DFT results

r2SCAN meta-GGA run on Hg₄Ag₅P₈Cl₅ (No. 12) finished: computed bandgap energy = 1.38 eV